compound	symmetry	system	method	remark	result	observed
CsMgH3	R-3m	-	r²SCAN	-	volume 16.6 Å³/atom	-
Ba2F6Pt	#64	-	r²SCAN	-	mean Bader charge (Ba) 1.74 e; mean Bader charge (Pt) 1.09 e; mean Bader charge (F) -0.76 e	-
MnNi8Sc3	#160	-	r²SCAN + spin-orbit coupling	-	spin magnetisation 0.40 T	-
OSZn2	#122	sulfur vacancy defect, in the growth that favours it most	r²SCAN with HSE06 band edges	further charges may be stable	formation energy with Fermi level in mid gap 0.46 eV	-
BHfRh3	#221	-	r²SCAN	-	plasma frequency 0.53 eV; rms Fermi velocity 3.15 ×10⁵ m/s; resistivity times mean free path 637 ×10⁻¹⁶ Ω m²	-
Ca3MgTe4	#123	-	r²SCAN+rVV10	-	mean Bader basin volume (Ca) 14.4 Å³; mean Bader basin volume (Mg) 7.6 Å³; mean Bader basin volume (Te) 48.4 Å³	-
Cs2SiF6	Fm-3m	-	G0W0+BSE	-	binding energy of the lowest direct exciton 1.655 eV; refractive index at 589 nm with excitons 1.423	refractive index 1.3847 (at 589 nm)
Ca2Ag2ZnNi7	Pm	-	HSE	-	formation energy 0.00 eV/atom	-
Ga2La5Zn	#140	-	r²SCAN	-	net magnetic moment 0.14 μB/atom	-
AuCu2Zn	P4/mmm	-	HSE	-	bulk modulus 127 GPa	-
Mo6VW	#65	-	r²SCAN	-	states at the Fermi level per eV per atom of its element (V 3d) 0.55; states at the Fermi level per eV per atom of its element (W 5d) 0.29; states at the Fermi level per eV per atom of its element (Mo 4d) 0.40	-
GaMoO5Zn2	#156	-	r²SCAN	-	bulk modulus 176 GPa	-
AlGaSb2 (110) contacted by Eu	-	-	r²SCAN	-	interface energy -2.46 J/m²	-
FePd12In3	P4/mmm	-	r²SCAN	-	elastic constant (C11) 198 GPa; elastic constant (C12) 148 GPa; elastic constant (C13) 151 GPa; elastic constant (C33) 192 GPa; elastic constant (C44) 71.2 GPa; elastic constant (C66) 71.6 GPa	-
RbLaTiO4	P4/nmm	-	r²SCAN	-	bulk modulus 88 GPa	-
β′-TaRu (110) on top of hexagonal InN (10-10)	-	-	r²SCAN+rVV10	-	shortest distance across 1.93 Å; interface dipole 0.277 eV	-
Ag2CoGaSc4	#166	-	GGA-PBEsol	-	volume 17.9 Å³/atom	-
FeCrF6	R-3	-	r²SCAN+U	-	elastic constant (C11) 79.4 GPa; elastic constant (C12) -18.8 GPa; elastic constant (C13) 33.7 GPa; elastic constant (C33) 121 GPa; elastic constant (C44) 66.9 GPa; elastic constant (C14) -31.1 GPa	-
AuNaS2	#12	-	r²SCAN	-	volume 22.7 Å³/atom	-
B4Pb3Sc2Zr	#187	-	r²SCAN	-	net magnetic moment 0.00 μB/atom	-
Ti3NiGe2Si2	Pm	Mo substituting for Ti (6-fold site), 1 in 12	r²SCAN-L	doubtful: it includes the strain energy of another functional's geometry	substitution energy 0.74 eV	-
Ti2InN	P63/mmc	-	PET-OMat-S (machine-learned potential)	-	formation energy -1.11 eV/atom	-
Rb2UAs2Se6	C2/m	-	r²SCAN+rVV10	-	nearest neighbours (As–Se) 2.39 Å; nearest neighbours (U–Se) 2.55 Å; nearest neighbours (Rb–Se) 3.42 Å	-
ordered AgIn0.5Al0.5O2	#164	-	r²SCAN	-	vibrational free energy (50 K) 60 meV/atom; vibrational free energy (100 K) 57 meV/atom; vibrational free energy (200 K) 46 meV/atom; vibrational free energy (298 K) 26 meV/atom; vibrational free energy (600 K) -71 meV/atom; vibrational free energy (1000 K) -256 meV/atom	-
GeH3Cl	Cmc21	at 4.5 GPa	r²SCAN+D3(BJ)	-	lowest optical phonon at the zone centre (negative if imaginary) 63.40 cm⁻¹	-
Cu4Ga2La3	#12	-	r²SCAN	-	absorption of a small sphere in water (400 to 700 nm) 22 μm²/μm³; absorption of a small sphere in water (700 to 1350 nm) 5.2 μm²/μm³	-
La2PtRh3Si4	#115	-	r²SCAN	-	states at Fermi level with spin-orbit coupling 0.53 per eV per atom; cohesive energy with spin-orbit coupling 5.80 eV/atom	-
BiSb2Sr	#123	-	r²SCAN+rVV10	-	volume 29.7 Å³/atom	-
Sr3Mo2N6	Imm2	-	r²SCAN	-	powder d 23.2 pm/V; largest d with pump and harmonic polarised alike 40.7 pm/V; Miller ratio 0.148 pm/V	-
a-Ge0.32Te0.29S0.39	-	-	r²SCAN+rVV10	a learned potential made the glass	density 4.022 g/cm³; Young's modulus 20.720 GPa; mean coordination 2.637; mean bond length 2.405 Å; formation energy -0.146 eV/atom	-
Cmcm YBO3(100) on Fm-3m SrS(100)	-	-	r²SCAN+rVV10	-	work of separation 0.993 J/m²; shortest distance across 2.59 Å; interface dipole -0.0179 eV	-
Zn2InTaN4	Pmn21	at 600 K	r²SCAN	-	lattice thermal conductivity (a) 16 W/(m K); lattice thermal conductivity (b) 12 W/(m K); lattice thermal conductivity (c) 15 W/(m K)	-